Simulation summary

At the PBE+U level, MoGdC2 (space group Pnma) shows a net magnetic moment of 0.00 μB/formula unit.
At the GGA-PBEsol level, VCoFe (space group P4/nmm) (remark: another spin order may be lower) shows a net magnetic moment of 2.22 μB/formula unit.
At the r2SCAN+rVV10 level, TcNaCsCl6 (space group P-31c) shows a net magnetic moment of 0.00 μB/formula unit.
At the r2SCAN+rVV10 level, Rb2CrH5 (space group P4/mmm) (remark: not the ground state) shows a net magnetic moment of 3.00 μB/formula unit.
According to r²SCAN, ThAcPS3 (space group P2_1/m) has a net magnetic moment of 0.00 μB/formula unit.
At the r2SCAN+U+rVV10 level, MnCs3Cl6 (space group I4/mmm) shows a net magnetic moment of 0.00 μB/formula unit.
According to r²SCAN, LaPd6Si4 (space group P-6m2) has a net magnetic moment of 0.00 μB/formula unit.
According to r2SCAN+rVV10, Re2SiAs2 (space group P-4c2) has a net magnetic moment of 0.00 μB/formula unit.